Computed values

| Crystal | Symmetry | Method | Result |
|---|---|---|---|
| AsPS3 | No. 46 | r2SCAN+rVV10 | 4s orbital population per As atom (occupied states) 1.8; As 4s-band center vs. VBM (occupied states) -10.04 eV; 4p orbital population per As atom (occupied states) 2.7; 3p orbital population per P atom (occupied states) 2.9; 3p orbital population per S atom (occupied states) 4.4; S 3p-band center vs. VBM (occupied states) -2.70 eV |
| Ag4InGa3 | Imm2 | r2SCAN | 4s orbital population per Ga atom (occupied states) 1.4; DOS-weighted average of E − EF over occupied Ga 4s states -6.12 eV; 4p orbital population per Ga atom (occupied states) 2.2; DOS-weighted average of E − EF over occupied Ga 4p states -3.57 eV |
| In3AgLa4 | No. 123 | r2SCAN | 5s orbital population per In atom (occupied states) 1.2; DOS-weighted average of E − EF over occupied In 5s states -5.28 eV; 5p orbital population per In atom (occupied states) 2.0; DOS-weighted average of E − EF over occupied In 5p states -1.40 eV |
| Pd6Cu5In | Cmmm | r2SCAN | 4d orbital population per Pd atom (occupied states) 9.5; DOS-weighted average of E − EF over occupied Pd 4d states -2.80 eV; 3d orbital population per Cu atom (occupied states) 9.8; DOS-weighted average of E − EF over occupied Cu 3d states -2.11 eV; 5s orbital population per In atom (occupied states) 1.1; DOS-weighted average of E − EF over occupied In 5s states -6.46 eV |